DFT results

## Sc<sub>2</sub>HfB<sub>6</sub> [P6/mmm, no. 191]
r2SCAN results
ρ: 6.167 g/cm³
average nearest-neighbour interatomic distance: 2.047 angstrom
a-axis length: 5.444 angstrom
cell parameter along the c axis: 3.497 angstrom
mean Sc-site bond distance (CN = 12): 2.521 angstrom

## a-Al<sub>0.5</sub>Si<sub>0.5</sub>O<sub>0.97</sub>N<sub>0.52</sub>
r2SCAN+rVV10 results
remark: a learned potential made the glass
mass density: 2.91 g/cm³

## TlMgF3 [R-3m]
r2SCAN results
ρ: 6.59 g/cm³
signed distance to the hull of all other phases (positive above): 17 meV per atom
cohesive energy: 4.34 eV/atom

## Nb2Pd3Se8 [Pbam]
r2SCAN+rVV10 results
ρ: 6.50 g/cm³
signed distance to the hull of all other phases (positive above): -37 meV per atom
cohesive energy: 4.45 eV/atom

## Hf<sub>2</sub>KSbS<sub>6</sub> [P-31m, no. 162]
r2SCAN+rVV10 results
ρ: 4.30 g/cm³
signed distance to the hull of all other phases (positive above): 6 meV per atom
cohesive energy: 4.98 eV/atom

## Sc<sub>2</sub>MnGeO<sub>6</sub> [R3, no. 146]
r2SCAN+U results
ρ: 4.76 g/cm³
signed distance to the hull of all other phases (positive above): 52 meV per atom

## WTi<sub>4</sub> [P2<sub>1</sub>/m, no. 11]
r2SCAN results
ρ: 7.39 g/cm³

## NaCs<sub>2</sub>P [P6<sub>3</sub>/mmc, no. 194]
r2SCAN results
ρ: 3.377 g/cm³
average nearest-neighbour interatomic distance: 3.334 angstrom
a-axis length: 5.262 angstrom
cell parameter along the c axis: 13.12 angstrom
average nearest-neighbor distance around Cs (CN = 11): 3.845 angstrom

## TiZr<sub>2</sub>Zn<sub>3</sub>N<sub>6</sub> [P31m, no. 157]
r2SCAN results
ρ: 6.01 g/cm³
cohesive energy: 5.18 eV/atom

## K3NbTe4 [Pnma]
r2SCAN+rVV10 results
ρ: 3.89 g/cm³
signed distance to the hull of all other phases (positive above): -22 meV per atom
cohesive energy: 3.40 eV/atom

## AlCoB [Pmmm, no. 47]
r2SCAN results
ρ: 5.53 g/cm³
signed distance to the hull of all other phases (positive above): 111 meV per atom
cohesive energy: 5.08 eV/atom
DOS at the Fermi level: 0.28 per eV per atom

## monoclinic Nb<sub>2</sub>Ca<sub>2</sub>O<sub>7</sub>
r2SCAN results
ρ: 4.49 g/cm³
signed distance to the hull of all other phases (positive above): -20 meV per atom
cohesive energy: 6.56 eV/atom
experiment: density 4.39 g/cm³

## amorphous Bi63Al24Zn13 oxide
r2SCAN+rVV10 results
remark: a learned potential made the glass
mass density: 7.32 g/cm³

## a-S<sub>85</sub>In<sub>10</sub>Ge<sub>5</sub>
r2SCAN+rVV10 results
remark: a learned potential made the glass
mass density: 2.66 g/cm³

## Ag4ZnGa3 [Immm]
r2SCAN results
ρ: 8.64 g/cm³

## La10ThCoNiSb11 [P1]
r2SCAN results
ρ: 6.56 g/cm³
signed distance to the hull of all other phases (positive above): 68 meV per atom
cohesive energy: 4.77 eV/atom
DOS at the Fermi level: 0.18 per eV per atom